With DFT-r2SCAN, we obtain for NiAg2Au8 [C2/m, No. 12] a density of states at the Fermi level with spin-orbit coupling of 0.38 per eV per atom.

With DFT-r2SCAN, we obtain for La5Pd2Pt5 [C2/m, No. 12] a density of states at the Fermi level with spin-orbit coupling of 0.58 per eV per atom.

Calculations on PdPt5Sb2 [Pbam, No. 55] with DFT-r2SCAN yield a density of states at the Fermi level with spin-orbit coupling of 0.49 per eV per atom.

Calculations on Hf2GaN [R-3m, No. 166] with DFT-r2SCAN yield a density of states at the Fermi level with spin-orbit coupling of 0.32 per eV per atom.

With DFT-r2SCAN, we obtain for Pd3PtIn4 [R-3m, No. 166] a density of states at the Fermi level with spin-orbit coupling of 0.32 per eV per atom.

With DFT-r2SCAN, we obtain for Pd5Te6 [C2/m, No. 12] a density of states at the Fermi level with spin-orbit coupling of 0.61 per eV per atom.

Calculations on La3Au8In3 [Immm, No. 71] with DFT-r2SCAN yield a density of states at the Fermi level with spin-orbit coupling of 0.49 per eV per atom.

Calculations on Nb12PtAl3 [Pmmm] with DFT-r2SCAN yield a density of states at the Fermi level with spin-orbit coupling of 1.09 per eV per atom and a SOC-corrected cohesive energy of 6.07 eV/atom.

Calculations on HfZr6Nb [Amm2, No. 38] with DFT-r2SCAN yield a density of states at the Fermi level with spin-orbit coupling of 0.86 per eV per atom and a SOC-corrected cohesive energy of 5.66 eV/atom.

Calculations on La2Pt2Ag3 [C2/m] with DFT-r2SCAN yield a density of states at the Fermi level with spin-orbit coupling of 0.45 per eV per atom.

Calculations on Tl4Cu3Br10 [I4/mmm] with r2SCAN+rVV10 yield a density of states at the Fermi level with spin-orbit coupling of 0.37 per eV per atom.

Calculations on Zr3TaC4 [Cmmm, No. 65] with DFT-r2SCAN yield a density of states at the Fermi level with spin-orbit coupling of 0.19 per eV per atom and a SOC-corrected cohesive energy of 7.80 eV/atom.

With DFT-r2SCAN, we obtain for Y2HfPt9 [P4/mmm, No. 123] a density of states at the Fermi level with spin-orbit coupling of 0.59 per eV per atom and a SOC-corrected cohesive energy of 6.10 eV/atom.

Calculations on Pd3Pt2Ag [P4/mmm, No. 123] with DFT-r2SCAN yield a density of states at the Fermi level with spin-orbit coupling of 1.32 per eV per atom.

With DFT-r2SCAN, we obtain for Ca2Pt8Si [Amm2, No. 38] a density of states at the Fermi level with spin-orbit coupling of 0.46 per eV per atom and a SOC-corrected cohesive energy of 5.29 eV/atom.

With DFT-r2SCAN, we obtain for Rb2Zn3AcF12 [R-3m, No. 166] a density of states at the Fermi level with spin-orbit coupling of 0.45 per eV per atom.

With DFT-r2SCAN, we obtain for In3Sn [C2/m, No. 12] a density of states at the Fermi level with spin-orbit coupling of 0.46 per eV per atom.

Calculations on CoHfTe2 [Cmce, No. 64] with r2SCAN+rVV10 yield a density of states at the Fermi level with spin-orbit coupling of 0.23 per eV per atom.

Calculations on Sc2MgSn2 [P4/mbm, No. 127] with DFT-r2SCAN yield a density of states at the Fermi level with spin-orbit coupling of 0.37 per eV per atom.

With DFT-r2SCAN, we obtain for ZrCo4Pt [F-43m, No. 216] a density of states at the Fermi level with spin-orbit coupling of 1.12 per eV per atom and a SOC-corrected cohesive energy of 5.19 eV/atom.

With DFT-r2SCAN, we obtain for LaRhCuGaSn [P4/nmm, No. 129] a density of states at the Fermi level with spin-orbit coupling of 0.45 per eV per atom.

Calculations on LaRhAuSi2 [I-4m2, No. 119] with DFT-r2SCAN yield a density of states at the Fermi level with spin-orbit coupling of 0.64 per eV per atom.

Calculations on Ba2InSn3 [Fmmm, No. 69] with DFT-r2SCAN yield a density of states at the Fermi level with spin-orbit coupling of 0.59 per eV per atom.

Calculations on Sr2MgAu3Sb4 [P-4m2, No. 115] with r2SCAN+rVV10 yield a density of states at the Fermi level with spin-orbit coupling of 0.14 per eV per atom.

Calculations on CaLa4Te5 [I4/mmm, No. 139] with r2SCAN+rVV10 yield a density of states at the Fermi level with spin-orbit coupling of 0.60 per eV per atom.

Calculations on SrZnSbF [P4/nmm, No. 129] with DFT-r2SCAN yield a density of states at the Fermi level with spin-orbit coupling of 0.01 per eV per atom.

With DFT-r2SCAN, we obtain for Cr2CoPt8 [C2/m] a density of states at the Fermi level with spin-orbit coupling of 0.92 per eV per atom and a SOC-corrected cohesive energy of 5.02 eV/atom.

With DFT-r2SCAN, we obtain for IrAuSn4 [P4/mmm, No. 123] a density of states at the Fermi level with spin-orbit coupling of 0.37 per eV per atom.

Calculations on Hf2ZrCu6 [P6/mmm, No. 191] with DFT-r2SCAN yield a density of states at the Fermi level with spin-orbit coupling of 0.41 per eV per atom and a SOC-corrected cohesive energy of 4.70 eV/atom.

With DFT-r2SCAN, we obtain for In4Sn [C2/m, No. 12] a density of states at the Fermi level with spin-orbit coupling of 0.44 per eV per atom.

Calculations on Ca3SnBi4 [Pmn21] with r2SCAN+rVV10 yield a density of states at the Fermi level with spin-orbit coupling of 0.33 per eV per atom.

Calculations on La3Au3Zn [C2/m, No. 12] with DFT-r2SCAN yield a density of states at the Fermi level with spin-orbit coupling of 0.80 per eV per atom.